tetragonal La2Ag3ZnIn4 [P-4m2, tetragonal] | r2SCAN meta-GGA | colour CIELAB (L*) 76 | colour CIELAB (a*) 5 | colour CIELAB (b*) 5 | colour CIELAB (C*) 7